Computed values

| crystal | symmetry | theory | result |
|---|---|---|---|
| orthorhombic Sr<sub>4</sub>Bi<sub>2</sub>S | Cmce, #64 | r2SCAN+rVV10 | hole effective mass along [010] 0.40 m_0; a-axis hole mass m<sub>h</sub>,a 1.3 m_0; hole effective mass along the c axis 1.8 m_0 |
| monoclinic AgAmBr<sub>6</sub> | C2/m, #12 | r2SCAN+rVV10 | hole eff. mass (8° from [101]) 1.3 m_0; hole eff. mass (11° from [10−1]) 3.7 m_0; hole effective mass along [010] 24 m_0 |
| monoclinic CaAl<sub>2</sub>SiO<sub>6</sub> | C2, #5 | DFT (r2SCAN) | hole effective mass at 13° from the c* axis 15 m_0; hole effective mass m<sub>h</sub>* at 13° from [100] 18 m_0; hole effective mass along [010] 38 m_0 |
| rhombohedral GdSbTe<sub>3</sub> | R3m, #160 | r2SCAN+rVV10 | effective mass of holes in the a–b plane 0.63 m_0; hole effective mass along the c axis 0.51 m_0 |
| SrMn3(P2O7)2 | P21/c | r2SCAN+U | hole effective mass along the c axis 7.5 m_0; hole effective mass along [010] 12 m_0 |
| Pb3(IO3)2Cl4 | C2/c | DFT (r2SCAN) | hole effective mass m<sub>h</sub>* at 15° from [100] 2.3 m_0; hole effective mass along [010] 2.9 m_0; hole effective mass at 15° from the c* axis 5.1 m_0 |
| SrNiReO6 | C2, No. 5 | r2SCAN+U | hole effective mass along [010] 4.0 m_0; hole effective mass m<sub>h</sub>* at 5° from [100] 5.5 m_0; hole effective mass at 5° from the c* axis 22 m_0 |
| Sc2Te3 | P-1 | r2SCAN+rVV10 | effective hole mass along a direction 3 degrees from the crystallographic b axis 0.26 m_0; valence-band hole effective mass at an angle of 9° to the reciprocal axis a* 0.27 m_0; hole effective mass perpendicular to the ab plane 0.49 m_0 |
| rhombohedral Li<sub>2</sub>HgZnF<sub>6</sub> | R3, #146 | DFT (r2SCAN) | effective mass of holes in the a–b plane 6.3 m_0; hole effective mass along the c axis 4.9 m_0 |
| monoclinic LiVOF<sub>4</sub> | P2<sub>1</sub>/c, #14 | DFT (r2SCAN) | hole effective mass along [010] 7.7 m_0; valence-band hole effective mass at an angle of 31° to the reciprocal axis a* 44 m_0 |
| C14H11NO | P-1 | r2SCAN+rVV10 | effective mass of holes at 19° to the ac-plane normal 2.0 m_0; hole effective mass m<sub>h</sub>* at 15° from [100] 14 m_0 |
| LiTlPo | P4/nmm | r2SCAN+rVV10 | effective mass of holes in the a–b plane 0.26 m_0; hole effective mass along the c axis 1.3 m_0 |
| tetragonal YInV<sub>2</sub>O<sub>8</sub> | I-4m2, #119 | DFT (r2SCAN) | effective mass of holes in the a–b plane 3.5 m_0; hole effective mass along the c axis 6.7 m_0 |
| triclinic Li<sub>6</sub>ReO<sub>6</sub> | P-1, #2 | DFT (r2SCAN) | hole effective mass at 21° from the c* axis 2.8 m_0; hole eff. mass (17° from [1−11]) 3.7 m_0; valence-band hole effective mass at an angle of 24° to the reciprocal axis a* 6.4 m_0 |
| SrCa8Bi6 | R-3 | r2SCAN+rVV10 | effective mass of holes in the a–b plane 1.6 m_0; hole effective mass along the c axis 0.16 m_0 |
| triclinic C<sub>10</sub>H<sub>12</sub>IN<sub>3</sub>O | P-1, #2 | r2SCAN+rVV10 | hole effective mass m<sub>h</sub>* at 3° from [100] 5.8 m_0 |